{"formula": "AgCrO4", "sg": "P-1", "xc": "r2SCAN+U", "unit cell volume [Å³]": 169.2, "number of atoms in the cell": 12}
{"formula": "Cu3Sn2Sb", "sg": "P4/mmm", "xc": "OFR2", "unit cell volume [Å³]": 109.3, "number of atoms in the cell": 6, "volume per atom [Å³]": 18.21}
{"formula": "Zr10AlCd6Sn", "sg": "P-31m", "xc": "GGA-PBEsol", "unit cell volume (Z = 1) [Å³]": 377.5, "volume per atom [Å³]": 20.97}
{"formula": "TiRuIrAl", "sg": "P4mm", "xc": "GGA-PBEsol", "unit cell volume (4 atoms) [Å³]": 55.31}
{"formula": "Nb2GaC MAX phase", "sg": "P63/mmc", "xc": "vdW-DF2", "unit cell volume [Å³]": 123.9, "number of atoms in the cell": 8, "volume per atom [Å³]": 15.49}
{"formula": "Hg4ZnS5", "sg": "R3m", "xc": "GGA-PBEsol", "unit cell volume (hexagonal axes) [Å³]": 726.1, "number of formula units Z": 3}
{"formula": "LiSr2NTe", "sg": "P4/mmm", "xc": "LDA", "unit cell volume (Z = 1) [Å³]": 111.8}
{"formula": "Ag3AsO4", "sg": "P-43n", "xc": "SevenNet-0 (machine-learned potential)", "unit cell volume [Å³]": 243.8, "number of atoms in the cell": 16}
{"formula": "Pb2Cd2SSe3", "sg": "R3m", "xc": "r²SCAN", "unit cell volume (hexagonal axes) [Å³]": 777.1, "number of formula units Z": 3}
{"formula": "Pd12GaTe20Cl3", "sg": "P-3m1", "xc": "r2SCAN+rVV10", "unit cell volume (Z = 2) [Å³]": 1895}
{"formula": "MnPd5Co6", "sg": "Cmmm", "xc": "PET-OMat-S (machine-learned potential)", "unit cell volume [Å³]": 314.0, "number of formula units Z": 2, "volume per atom [Å³]": 13.08}
{"formula": "Cu5S2SeTe2", "sg": "R3m", "xc": "r2SCAN+D3(BJ)-ATM", "unit cell volume (hexagonal axes) [Å³]": 608.1, "number of formula units Z": 3}
{"formula": "CdGa4Sb4S", "sg": "R3m", "xc": "r²SCAN", "unit cell volume (hexagonal axes, Z = 3) [Å³]": 846.0, "volume per atom [Å³]": 28.20}
{"formula": "LiAlI4", "sg": "P-4m2", "xc": "PBE+D3(BJ)", "unit cell volume (6 atoms) [Å³]": 199.5, "volume per atom [Å³]": 33.25}
{"formula": "Cd5Pb2Se7", "sg": "R3m", "xc": "r²SCAN", "unit cell volume (hexagonal axes) [Å³]": 1328, "number of formula units Z": 3}
{"formula": "SrPbCu4O6", "sg": "C2/m", "xc": "GGA-PBEsol", "remark": "doubtful: it relaxed to a cell whose proportions differ from the given one's by over 8%", "unit cell volume [Å³]": 318.9, "number of formula units Z": 2, "volume per atom [Å³]": 13.29}
{"formula": "Ir4InSe8", "sg": "F-43m", "xc": "r²SCAN", "unit cell volume (52 atoms) [Å³]": 1201}
{"formula": "V2AlC", "sg": "R3m", "xc": "r2SCAN+rVV10", "unit cell volume (hexagonal axes) [Å³]": 141.4, "number of atoms in the cell": 12, "volume per atom [Å³]": 11.78}
{"formula": "CaP", "sg": "P-62m", "xc": "PET-MAD-S 1.6 (machine-learned potential)", "unit cell volume (Z = 6) [Å³]": 289.9}
{"formula": "TiZr3C3", "sg": "R3m", "xc": "GGA-PBEsol", "unit cell volume (hexagonal axes, Z = 3) [Å³]": 291.0}
{"formula": "rock salt HfC", "sg": "Fm-3m", "xc": "GGA-PBE", "unit cell volume [Å³]": 101.1, "number of formula units Z": 4, "volume per atom [Å³]": 12.63}
{"formula": "Ga8Sb5As3", "sg": "I-4m2", "xc": "PET-MAD-S 1.6+D3(BJ) (machine-learned potential)", "unit cell volume [Å³]": 835.7, "number of formula units Z": 2}
{"formula": "Am", "sg": "I4/mmm", "xc": "LDA", "unit cell volume (2 atoms) [Å³]": 43.23}
{"formula": "ε1-Cu3Ge", "sg": "Pmmn", "xc": "r2SCAN+rVV10", "unit cell volume (8 atoms) [Å³]": 97.68}